First-principles data

[SG4] Mg₂Se₃Sr (Immm), on the lattice of CaMg2Se3: lowest optical phonon at the zone centre (negative if imaginary) = 65.62 cm⁻¹, mean electronic relative permittivity = 6.644, long-wavelength refractive index (mean over directions) = 2.578
[DFT (PBEsol)] Al₄CuRu₂ (I4/mmm): lowest optical phonon at the zone centre (negative if imaginary) = 106.1 cm⁻¹
[r2SCAN meta-GGA] In₄LuS₈Sc (C2/m), -3% biaxial strain in the (010) plane: lowest optical phonon at the zone centre (negative if imaginary) = 50.38 cm⁻¹
[HSE06 hybrid DFT] Y2LiSn (P4/mmm): lowest optical phonon at the zone centre (negative if imaginary) = 88.95 cm⁻¹
[HSE06 hybrid DFT] Ta3AlC2 (P63/mmc): lowest optical phonon at the zone centre (negative if imaginary) = 50.74 cm⁻¹
[PET-OMat-S (machine-learned potential)] BaSrBi10 (C2/m), +6.75% shear strain between [010] and [100] (remark: doubtful: it relaxed to a cell whose proportions differ from the given one's by over 8%): lowest optical phonon at the zone centre (negative if imaginary) = 17.06 cm⁻¹
[r2SCAN meta-GGA] Al₄AsSe₃ (I4/mmm): lowest optical phonon at the zone centre (negative if imaginary) = 82.18 cm⁻¹
[r2SCAN meta-GGA] BePRb (P-6m2): lowest optical phonon at the zone centre (negative if imaginary) = 106.6 cm⁻¹, mean lattice thermal conductivity at 300 K = 13.71 W/(m K), lattice thermal conductivity across the c axis at 300 K = 17.80 W/(m K), lattice thermal conductivity along the c axis at 300 K = 5.531 W/(m K), mean lattice thermal conductivity at 300 K with a single isotope of each element = 13.75 W/(m K)